Formula, Symmetry, Theory, Median phonon energy weighted by contribution to the resistivity at 77 K [meV]
PdRu2Sc3, P4/mmm, r²SCAN, 15
SrAuSi3, I4mm, PBEsol+SOC, 14